With DFT-LDA, we obtain for MgIn2Se4 (I-4) a unit cell volume (Z = 2) of 377.5 Å³.

Calculations on BiSb3Te6 (R3m) with PBE+D3(BJ) yield a cell volume (hexagonal axes) of 959.5 Å³, a number of atoms in the cell of 30 and a volume per atom of 31.98 Å³.

With r2SCAN meta-GGA, we obtain for SrRu3O12 (R3c) a volume of the unit cell (hexagonal axes) of 1905 Å³ and a number of formula units Z of 6.

Calculations on Sc5AlN6 (R32) with r2SCAN meta-GGA yield a cell volume V (hexagonal axes) of 463.9 Å³ and a number of formula units Z of 3.

Calculations on AuBe (P213) with r2SCAN meta-GGA yield a unit cell volume (Z = 4) of 103.0 Å³.

With PET-OMAD-S (machine-learned potential), we obtain for Cs3NaW2O8 (P-3m1) a unit cell volume of 283.6 Å³, a number of formula units Z of 1 and a volume per atom of 20.26 Å³.

With r²SCAN+rVV10, we obtain for K3Ir4Sn4 (I-43m) a cell volume V (22 atoms) of 531.5 Å³ and a volume per atom of 24.16 Å³.

Calculations on FeVO3(TeO3) (Pm) with DFT (PBE) yield a unit cell volume of 415.4 Å³, a number of atoms in the cell of 18 and a volume per atom of 23.08 Å³.

With PBE+D3(BJ), we obtain for CdI2-type HfSe2 a cell volume V (Z = 1) of 72.59 Å³.

With r2SCAN meta-GGA, we obtain for YScSe3 (Cmcm) a unit cell volume of 473.6 Å³ and a number of formula units Z of 4.

Calculations on Bi2SbSe3 (P-3m1) with r²SCAN+D4 yield a unit-cell volume (Z = 2) of 358.2 Å³.

Calculations on hcp Sn (P63/mmc) with MACE-MPA-0 (machine-learned potential) yield a unit-cell volume (2 atoms) of 54.94 Å³.

Calculations on TaW2Nb (F-43m) with LAK yield a unit-cell volume of 277.9 Å³ and a number of formula units Z of 4.

With r2SCAN meta-GGA, we obtain for ScVC (C2/m) a cell volume V of 164.9 Å³, a number of atoms in the cell of 12 and a volume per atom of 13.74 Å³.

With r²SCAN+U, we obtain for ScV2O4 (I41/amd) a cell volume V of 317.5 Å³, a number of formula units Z of 4 and a volume per atom of 11.34 Å³.

With r2SCAN meta-GGA, we obtain for CoAl4 (R-3m) a volume of the unit cell (hexagonal axes) of 216.4 Å³, a number of formula units Z of 3 and a volume per atom of 14.42 Å³.